## CeTeCl, (001) film, about 8 Å thick, with O for the outermost Te
r2SCAN meta-GGA results
net moment: 0.33 μB per atom

## Ti10BBi6 (P-31m)
r2SCAN meta-GGA results
net moment: 0.11 μB per atom

## Ca9 O1 Sn3 (P-3m1)
r2SCAN meta-GGA results
net moment: 0.00 μB per atom

## Cr1 Na6 S4 (P6_3mc), alternating spin-up and spin-down (0001) planes
DFT (PBEsol) results
net moment: 0.00 μB per atom

## Nb1 Si1 Y1 (I4/mmm)
r2SCAN meta-GGA results
net moment: 0.00 μB per atom

## B6 La1 Mn2 (Immm)
r2SCAN meta-GGA results
net moment: 0.00 μB per atom

## Ga1 Mg4 Nb1 Rh4 (Cmmm)
r2SCAN meta-GGA results
net moment: 0.00 μB per atom

## Mn5Fe2H13 (R3m)
r2SCAN meta-GGA results
net moment: 0.00 μB per atom

## C15H17Br2FeN2O3 (P-1)
r2SCAN+rVV10 results
net moment: 0.00 μB per atom

## Ag2NiF6 (P42/mnm)
r2SCAN+U results
net moment: 0.00 μB per atom

## Mn1 O6 Te1 Zn1 (P-31c)
r2SCAN+U results
net moment: 0.00 μB per atom

## Mg1 Pb1 Se2 (R-3m)
r2SCAN+rVV10 results
net moment: 0.00 μB per atom